{"compound": "α-AsRh2", "method": "r²SCAN", "average linear thermal expansion coefficient at room temperature [10⁻⁶/K]": 8.3, "mean CLTE, 300 K to 1000 K [10⁻⁶/K]": 8.9, "full-QHA average linear expansion coefficient α at room temperature [10⁻⁶/K]": 8.7, "electronic part of the thermal expansion [10⁻⁶/K]": 0.1, "Grüneisen parameter γ at room temperature": 2.03, "thermal pressure coefficient at room temperature [MPa/K]": 5.1}
{"compound": "BGeLaO5", "space_group": "P3_1, #144", "method": "r²SCAN", "average linear thermal expansion coefficient at room temperature [10⁻⁶/K]": 4.2, "mean CLTE, 300 K to 1000 K [10⁻⁶/K]": 5.5, "full-QHA average linear expansion coefficient α at room temperature [10⁻⁶/K]": 4.3, "Grüneisen parameter γ at room temperature": 0.78, "thermal pressure coefficient at room temperature [MPa/K]": 1.8, "relative volume increase due to zero-point motion [% of volume]": 0.64}
{"compound": "Nb", "space_group": "Im-3m", "method": "r²SCAN", "average linear thermal expansion coefficient at room temperature [10⁻⁶/K]": 8.1, "mean CLTE, 300 K to 1000 K [10⁻⁶/K]": 8.6, "full-QHA average linear expansion coefficient α at room temperature [10⁻⁶/K]": 8.4, "electronic part of the thermal expansion [10⁻⁶/K]": 0.2, "Grüneisen parameter γ at room temperature": 1.83, "thermal pressure coefficient at room temperature [MPa/K]": 4.2, "measured": "linear thermal expansion coefficient = 7.1 10⁻⁶/K (bcc, 291 to 373 K), Grüneisen parameter = 1.68 (at normal volume (V/V0 = 1))"}
{"compound": "Mn3O4", "space_group": "I4_1/amd, #141", "method": "r²SCAN+U", "average linear thermal expansion coefficient at room temperature [10⁻⁶/K]": 7.1, "mean CLTE, 300 K to 1000 K [10⁻⁶/K]": 8.4, "full-QHA average linear expansion coefficient α at room temperature [10⁻⁶/K]": 7.4, "Grüneisen parameter γ at room temperature": 1.02, "thermal pressure coefficient at room temperature [MPa/K]": 2.9, "relative volume increase due to zero-point motion [% of volume]": 0.67, "measured": "linear thermal expansion coefficient = 8.8 10⁻⁶/K (298 to 1073 K)"}
{"compound": "wurtzite BeO", "space_group": "P6_3mc, #186", "method": "r²SCAN", "average linear thermal expansion coefficient at room temperature [10⁻⁶/K]": 4.8, "mean CLTE, 300 K to 1000 K [10⁻⁶/K]": 8.1, "full-QHA average linear expansion coefficient α at room temperature [10⁻⁶/K]": 4.8, "Grüneisen parameter γ at room temperature": 1.01, "thermal pressure coefficient at room temperature [MPa/K]": 3.1, "relative volume increase due to zero-point motion [% of volume]": 1.45, "measured": "linear thermal expansion coefficient = 8 10⁻⁶/K (ceramic, typical value), Grüneisen parameter = 1.27 (bromellite, 298 K)"}
{"compound": "Pt", "space_group": "Fm-3m, #225", "method": "r²SCAN", "average linear thermal expansion coefficient at room temperature [10⁻⁶/K]": 9.8, "mean CLTE, 300 K to 1000 K [10⁻⁶/K]": 10.2, "full-QHA average linear expansion coefficient α at room temperature [10⁻⁶/K]": 10.6, "electronic part of the thermal expansion [10⁻⁶/K]": 0.2, "Grüneisen parameter γ at room temperature": 2.85, "thermal pressure coefficient at room temperature [MPa/K]": 7.8, "measured": "linear thermal expansion coefficient = 9.1 10⁻⁶/K (298 K, annealed), Grüneisen parameter = 2.54 (fcc)"}